Compound	Space group	Method	Remark	Result
amorphous Si80Mg20 oxide	-	r2SCAN+rVV10	a learned potential made the glass; this method failed its lab check; its conductivities tend to be low	Allen-Feldman thermal conductivity (100 K) 0.464 W/(m K); Allen-Feldman thermal conductivity (150 K) 0.652 W/(m K); Allen-Feldman thermal conductivity (200 K) 0.781 W/(m K); Allen-Feldman thermal conductivity (250 K) 0.874 W/(m K); Allen-Feldman thermal conductivity (400 K) 1.04 W/(m K); Allen-Feldman thermal conductivity (500 K) 1.09 W/(m K)
V3CrCo12	P4/mmm	r2SCAN	-	plasma frequency 3.59 eV; rms Fermi velocity 2.86 ×10⁵ m/s; resistivity times mean free path 12.8 ×10⁻¹⁶ Ω m²; lowest plasma frequency 3.39 eV; highest plasma frequency 3.68 eV; resistivity times mean free path along best axis 11.7 ×10⁻¹⁶ Ω m²
Im-3m Cr(111) on R-3m Sb2Te2Se(0001)	-	r2SCAN+rVV10	this method failed a lab check: work of separation	work of separation 1.83 J/m²
SnUNa2Cl8	P2/m	r2SCAN+U	-	energy above hull 39 meV/atom; density 3.23 g/cm³